Simulation summary

With SOGGA11, we obtain for monoclinic C1 Si6 Sn1 in Pm, monoclinic a volume of the unit cell of 146.5 Å³ and a number of formula units Z of 1.